First-principles data

- MoF3 (R-3c), (0001) surface, ending in half a plane of Mo over 3 F, from the bulk band edges: HSE06 VBM depth below vacuum 7.0 eV
- NbS₈Ta₃ (#166), lattice fixed to that of Ta₃NbSe₈: vdW-DF-cx electronic DOS in a window of about ±0.4 eV centered on the Fermi energy 0.525 states/eV per atom